Simulation summary

Q: What does DFT-r2SCAN give for monoclinic Ta2La5O12 [C2/m]?
A: The unit cell volume is 593.2 Å³ and the number of formula units Z is 2.

Q: What does DFT-r2SCAN give for rhombohedral Ca8PoS7 [R-3m]?
A: The unit cell volume (hexagonal axes) is 1169 Å³ and the number of atoms in the cell is 48.

Q: What does r2SCAN+rVV10 give for orthorhombic CaBi2Ta2O9 (calcium bismuth tantalate) [Cmc21]?
A: The unit cell volume is 734.7 Å³, the number of formula units Z is 4 and the volume per atom is 13.12 Å³.

Task: estimate the DFT-r2SCAN result for triclinic Y3BaF11 [P-1].
Answer: unit cell volume (Z = 2) 405.9 Å³

Q: What does DFT-PBEsol give for tetragonal SnGeSi2N4 [I-4]?
A: The unit cell volume is 201.1 Å³ and the number of formula units Z is 2.

Task: estimate the DFT-r2SCAN result for tetragonal GePH2 [I41].
Answer: unit cell volume (32 atoms) 644.8 Å³

Task: estimate the DFT-r2SCAN result for trigonal Be2CaAs2 [P-3m1].
Answer: unit cell volume 88.20 Å³ and number of atoms in the cell 5

Q: What does DFT-r2SCAN give for monoclinic SnAl8O14 [C2/m]?
A: The unit cell volume is 925.5 Å³ and the number of formula units Z is 4.

Q: What does HSEsol give for trigonal FeI2 (iron(II) iodide) [P-3m1]?
A: The unit cell volume is 97.20 Å³ and the number of atoms in the cell is 3.

Task: estimate the DFT-HSE06 result for trigonal Si3Ge2Sn [P3m1].
Answer: unit cell volume 138.9 Å³ and number of formula units Z 1

Task: estimate the DFT-r2SCAN result for MgPtCd [F-43m].
Answer: unit cell volume (Z = 4) 251.2 Å³

Q: What does DFT-PBEsol give for hexagonal Al5Hg [P-6m2]?
A: The unit cell volume is 105.9 Å³, the number of formula units Z is 1 and the volume per atom is 17.65 Å³.

Q: What does BLYP give for ThPb [I41/amd]?
A: The unit cell volume is 266.6 Å³ and the number of atoms in the cell is 8.

Task: estimate the PET-OMat-S (machine-learned potential) result for L21 GaIr2Mn.
Answer: unit cell volume (Z = 4) 224.7 Å³

Q: What does DFT-r2SCAN give for hexagonal Re3Cu2N6 [P63/mcm]?
A: The unit cell volume (Z = 2) is 252.8 Å³.

Q: What does DFT-r2SCAN give for monoclinic CsIrP2O8 [C2/m]?
A: The unit cell volume (Z = 2) is 368.4 Å³.